TiGa3N4 (Pm-3m, #221); PBEsol+DMFT; electronic heat capacity coefficient γ: 7.936 mJ/(mol K²)
BaMg2As2 (Fddd, #70); PET-OMAD-S (machine-learned potential); lowest optical phonon at the zone centre (negative if imaginary): 28.02 cm⁻¹; mean linear thermal expansion coefficient at 300 K: 17.58 10⁻⁶/K; mean Grüneisen parameter at 300 K: 1.599; heat capacity at constant pressure at 300 K: 120.25 J/(mol K); entropy at 298.15 K: 187.15 J/(mol K)
beta-K2Hg3Ge2S8; r2SCAN+rVV10; isochoric heat capacity (50 K): 136 J/(mol K); isochoric heat capacity (100 K): 230 J/(mol K); isochoric heat capacity (200 K): 314 J/(mol K); isochoric heat capacity (298 K): 344 J/(mol K); isochoric heat capacity (600 K): 366 J/(mol K); isochoric heat capacity (1000 K): 370 J/(mol K)
Cs2Cu3TiF12 (P2_1/c, #14); r²SCAN; isochoric heat capacity (50 K): 122 J/(mol K); isochoric heat capacity (100 K): 223 J/(mol K); isochoric heat capacity (200 K): 335 J/(mol K); isochoric heat capacity (298 K): 385 J/(mol K); isochoric heat capacity (600 K): 430 J/(mol K); isochoric heat capacity (1000 K): 443 J/(mol K)
TiPtNi2 (Cmcm, #63); PBEsol+DMFT; electronic heat capacity coefficient γ: 3.284 mJ/(mol K²)
Co6NiGe4 (P3m1, #156); PBEsol+DMFT; electronic heat capacity coefficient γ: 43.55 mJ/(mol K²)
Sr2CoPdAs4 (Amm2); r²SCAN; energy above hull: 58 meV/atom; cohesive energy: 3.76 eV/atom; states at Fermi level: 0.33 per eV per atom; unenhanced Sommerfeld coefficient: 6.24 mJ/(mol K²); density: 6.29 g/cm³
Y5Ga2 (C2/c, #15); r²SCAN; energy above hull: 24 meV/atom; cohesive energy: 4.20 eV/atom; states at Fermi level: 0.44 per eV per atom; unenhanced Sommerfeld coefficient: 7.21 mJ/(mol K²); density: 4.86 g/cm³
Pt2RhIn (I4/mmm, #139); r²SCAN; energy above hull: 71 meV/atom; cohesive energy: 5.12 eV/atom; states at Fermi level: 0.74 per eV per atom; unenhanced Sommerfeld coefficient: 7.00 mJ/(mol K²); density: 15.81 g/cm³; formation energy with spin-orbit coupling: -0.296 eV/atom
FeCoAu2 (P4mm); PET-OMat, harmonic, at constant volume, on a structure that the potential relaxed and DFT didn't; harmonic heat capacity at 298 K by a learned potential: 95.2 J/(mol K)
HfV3 (Fm-3m); PBEsol+DMFT; electronic heat capacity coefficient γ: 26.440 mJ/(mol K²)
Rb2CrF6 (Fm-3m, #225); r2SCAN+U; isochoric heat capacity (50 K): 70.2 J/(mol K); isochoric heat capacity (100 K): 117.0 J/(mol K); isochoric heat capacity (200 K): 168.3 J/(mol K); isochoric heat capacity (298 K): 192.6 J/(mol K); isochoric heat capacity (600 K): 215.1 J/(mol K); isochoric heat capacity (1000 K): 220.5 J/(mol K)
Mg2CdO3 (P-3m1); r²SCAN; lowest optical phonon at the zone centre (negative if imaginary): 133.4 cm⁻¹; mean linear thermal expansion coefficient at 300 K: 10.90 10⁻⁶/K; thermal expansion coefficient across the c axis at 300 K: 11.23 10⁻⁶/K; thermal expansion coefficient along the c axis at 300 K: 10.23 10⁻⁶/K; mean Grüneisen parameter at 300 K: 1.669; heat capacity at constant pressure at 300 K: 121.26 J/(mol K)
Pt2PdNi3 (P2/m); PBEsol+DMFT; electronic heat capacity coefficient γ: 44.856 mJ/(mol K²)
MgPt2Al (P4/mmm, #123); PET-OMAD-S (machine-learned potential); lowest optical phonon at the zone centre (negative if imaginary): 90.54 cm⁻¹; mean linear thermal expansion coefficient at 300 K: 11.60 10⁻⁶/K; mean Grüneisen parameter at 300 K: 2.191; heat capacity at constant pressure at 300 K: 93.72 J/(mol K); entropy at 298.15 K: 128.72 J/(mol K)
VFeIrNi (Pmmm); PBEsol+DMFT; electronic heat capacity coefficient γ: 15.680 mJ/(mol K²)
ScTi2N2(010) (Immm, #71), 8.2 Å film; PBEsol+DMFT; electronic heat capacity coefficient γ: 10.560 mJ/(mol K²)
NaAlTe2 (I4/mcm); r2SCAN+rVV10; isochoric heat capacity (50 K): 46.8 J/(mol K); isochoric heat capacity (100 K): 71.6 J/(mol K); isochoric heat capacity (200 K): 89.2 J/(mol K); isochoric heat capacity (298 K): 94.4 J/(mol K); isochoric heat capacity (600 K): 98.4 J/(mol K); isochoric heat capacity (1000 K): 99.2 J/(mol K)
ScCoAl3 (Pnma, #62); r²SCAN; energy above hull: 73 meV/atom; cohesive energy: 4.37 eV/atom; states at Fermi level: 0.42 per eV per atom; unenhanced Sommerfeld coefficient: 5.00 mJ/(mol K²); density: 3.81 g/cm³
SrCu2Si (P63/mmc); r²SCAN; energy above hull: 4 meV/atom; cohesive energy: 3.88 eV/atom; states at Fermi level: 0.34 per eV per atom; unenhanced Sommerfeld coefficient: 3.20 mJ/(mol K²); density: 5.16 g/cm³
Ca2YSnO (P4/mmm, #123); r²SCAN; energy above hull: 114 meV/atom; cohesive energy: 4.55 eV/atom; states at Fermi level: 0.49 per eV per atom; unenhanced Sommerfeld coefficient: 5.75 mJ/(mol K²); density: 4.61 g/cm³; formation energy with spin-orbit coupling: -1.675 eV/atom
La2Au2Bi (P4/mbm, #127); r2SCAN+rVV10; energy above hull: 89 meV/atom; cohesive energy: 4.67 eV/atom; states at Fermi level: 0.44 per eV per atom; unenhanced Sommerfeld coefficient: 5.25 mJ/(mol K²); density: 10.79 g/cm³; formation energy with spin-orbit coupling: -0.951 eV/atom
Zr2Se3 (P21/m); r²SCAN; energy above hull: 25 meV/atom; cohesive energy: 5.36 eV/atom; states at Fermi level: 0.12 per eV per atom; unenhanced Sommerfeld coefficient: 1.40 mJ/(mol K²); density: 5.79 g/cm³
diamond-cubic Ge (Fd-3m); r²SCAN; isochoric heat capacity (50 K): 6.3 J/(mol K); isochoric heat capacity (100 K): 14.0 J/(mol K); isochoric heat capacity (200 K): 21.0 J/(mol K); isochoric heat capacity (298 K): 23.0 J/(mol K); isochoric heat capacity (600 K): 24.4 J/(mol K); isochoric heat capacity (1000 K): 24.8 J/(mol K) [experiment: heat capacity = 22.5 J/(mol K) (historical 1886 measurement)]